Ba$_5$Sb$_2$Te (Cmcm, #63) / r2SCAN+rVV10 / magnetic moment: 0.09 μ_B/atom
ReTe$_2$Cl$_{12}$ (P$\bar{1}$, #2), (001) facet / r2SCAN+rVV10 / VBM depth below vacuum: 6.48 eV
Sr$_5$Zn$_2$Sn (I4/mcm, #140) / r2SCAN / ΔH$_f$: -0.36 eV per atom
MgAu$_7$Ga$_2$Bi$_2$ (C2/m, #12) / r2SCAN / volume per atom: 21.0 Å^3/atom
Lu$_2$Sc$_3$S$_6$ (C2/m, #12) / r2SCAN / λ$_{dip}$ (reflectance): 520 nm / dip reflectance: 7 %
Y$_8$ZnTe$_4$S$_3$ (R$\bar{3}$m, #166) / r2SCAN+rVV10 / computed band-gap energy: 0.00 eV
Nb$_4$Co$_2$N (Fd$\bar{3}$m, #227) / r2SCAN / mean on-site interatomic force constant (IFC) for Nb: 216 N/m / mean on-site interatomic force constant (IFC) for Co: 114 N/m / mean on-site interatomic force constant (IFC) for N: 230 N/m
La$_2$Au$_4$Zn$_3$Ga (P$\bar{4}$m2, #115) / r2SCAN / real permittivity ε′ at 633 nm: -10 / optical dielectric constant (imaginary part, 633 nm): 15
Sc2InN (C2/m) / r2SCAN+D3(BJ) / volume per atom: 16.8 Å^3/atom
romarchite (SnO), Y-In pair (Y$_\text{Sn}$–In$_\text{Sn}$) / r2SCAN / association energy (In$_\text{Sn}$[-] + Y$_\text{Sn}$[+] -> (In$_\text{Sn}$-Y$_\text{Sn}$)[0], energy released on pairing): 0.42 eV
InAlIrO6 (P-31c) / r2SCAN / volume per atom: 10.9 Å^3/atom
α-Li$_4$Zn(PO$_4$)$_2$ / r2SCAN / m$_e$* along b: 0.62 m0 / m$_e$* at 3° from c: 0.63 m0 / electron effective mass m* along a direction tilted 3° from the reciprocal axis a*: 0.68 m0
ZrSnF$_6$ (P2/c, #13) / HSE06 / computed band-gap energy: 5.04 eV
TbAl$_4$ (Imma, #74), (112) facet / r2SCAN / WF: 4.15 eV
spinel CdAl$_2$S$_4$, p-type conduction / r2SCAN+SOC / maximum power factor per unit relaxation time (PF/τ) at 300 K: 37 ×10¹⁰ W/(m K² s) / maximum power factor per unit relaxation time (PF/τ) at 600 K: 66 ×10¹⁰ W/(m K² s) / maximum power factor per unit relaxation time (PF/τ) at 900 K: 82 ×10¹⁰ W/(m K² s)
RbBiCr$_2$O$_8$ (Pnna, #52) / r2SCAN / electron effective mass along the a axis: 0.87 m0 / effective electron mass in the c direction: 2.0 m0
Sc$_3$Se$_4$ (Cmmm, #65) / r2SCAN / magnetic moment: 0.00 μ_B/atom
AlGaN$_2$ (100) [wurtzite (11-20)] on rhombohedral Ga$_2$O$_3$ (01$\bar{1}$2) / r2SCAN+rVV10 with HSE06 band edges / valence band step from the substrate to the film: 1.35 eV / conduction band step from the substrate to the film: 1.11 eV
amorphous 46HfO₂–36SiO₂–18ZrO₂ (mol%) / r2SCAN+rVV10 (remark: a learned potential made the glass) / constant-volume specific heat (harmonic approximation, 500 K): 0.454 J/(g K) / constant-volume specific heat (harmonic approximation, 600 K): 0.474 J/(g K)
LaTi$_2$Ge$_4$ (I4/mmm, #139) / r2SCAN / density ρ: 6.678 g/cm³ / average nearest-neighbor distance: 2.724 Å / lattice parameter a: 6.791 Å / c: 5.663 Å / ⟨d⟩ from the Ge site to its 11 NNs: 2.945 Å
Zn$_3$CoAl$_8$O$_{16}$ (P$\bar{4}$m2, #115) / r2SCAN+U and HSE06 (remark: signs depend on the cell's orientation) / d15 coefficient: -0.1 pC/N / d31 coefficient: 0.0 pC/N
Ca2Zn3Ga4Si (P-4m2), neutral Ga-on-Zn antisite (4-fold site), 30-atom cell / r2SCAN+SOC / electronic DOS in a window of about ±0.4 eV centered on the Fermi energy: 0.224 states/eV per atom
Y$_6$Ni$_2$Zn (Immm, #71) / r2SCAN / ⟨q$_{Bader}$⟩(Y): 1.05 e / ⟨q$_{Bader}$⟩(Ni): -2.02 e / ⟨q$_{Bader}$⟩(Zn): -2.27 e
Tb$_4$O$_4$(O$_2$)Cl$_2$ (C2/m, #12) / HSE06 / volume per atom: 17.2 Å^3/atom